First-principles data

| Crystal | Symmetry | Theory | Result |
|---|---|---|---|
| monoclinic Y₅TaNbO₁₂ | No. 5 | PBEsol | unit-cell volume (38 atoms) 500.8 Å³ |
| monoclinic Ca₃PdZn₈ | No. 12 | MACE-MPA-0 (machine-learned potential) | unit-cell volume 450.8 Å³; number of formula units Z 2; volume per atom 18.78 Å³ |
| orthorhombic Ca₂SbPtN₂ | No. 47 | r2SCAN | unit-cell volume 109.5 Å³; number of formula units Z 1 |
| trigonal InGa₃P₂As₂ | No. 156 | r2SCAN | unit-cell volume 182.8 Å³; number of formula units Z 1 |
| anatase-type ZrO2 | I41/amd | r2SCAN | unit-cell volume 172.3 Å³; number of formula units Z 4 |
| smithsonite (zinc(II) carbonate) | - | HSE06 | unit-cell volume (hexagonal axes, Z = 6) 284.1 Å³; volume per atom 9.470 Å³ |
| tetragonal Ba₂RuNbO₆ | No. 123 | MACE-MPA-0 (machine-learned potential) | unit-cell volume (10 atoms) 140.4 Å³ |
| tetragonal SiGe₃ | No. 122 | PBEsol | unit-cell volume 351.8 Å³; number of formula units Z 4; volume per atom 21.99 Å³ |
| monoclinic Cu₂FeF₆ | No. 4 | r²SCAN+U | unit-cell volume (Z = 8) 843.8 Å³ |
| tetragonal dibarium germanate (Ba₂GeO₄) | No. 139 | HSE06 | unit-cell volume 206.7 Å³; number of formula units Z 2 |
| tetragonal Sc₃Ir₂Ni | No. 123 | PET-OMat-S (machine-learned potential) | unit-cell volume 99.30 Å³; number of formula units Z 1 |
| CoCu | R-3m | MACE-MPA-0 (machine-learned potential) | unit-cell volume (hexagonal axes) 68.69 Å³; number of atoms in the cell 6; volume per atom 11.45 Å³ |
| rhombohedral CaGa₂ | No. 166 | AM05 | unit-cell volume (hexagonal axes, 9 atoms) 215.1 Å³ |
| orthorhombic Ni₂SnAs | No. 59 | r²SCAN+rVV10 | unit-cell volume (8 atoms) 121.9 Å³ |
| BaZnOS | P63mc | MACE-MPA-0+D3(BJ) (machine-learned potential) | unit-cell volume 172.2 Å³; number of formula units Z 2 |
| orthorhombic RuIr | No. 65 | PET-OMat-S (machine-learned potential) | unit-cell volume (Z = 2) 58.67 Å³ |